We ran phonons at Γ and the response to a field (r2SCAN) on tetragonal ZnBeO$_{2}$ (I-42d, No. 122) (temperature: 300, bands: hse06, carriers: electrons, doping: 19) and found that its relative permittivity ε$_{r}$ (static, AMSET input) is 8.5 and its effective POP energy is 76 meV.